Simulation summary

crystal	symmetry	theory	relative energy vs. P-4m2 ordering [meV/atom]
In4BiAs2Sb	C2	r²SCAN	0.592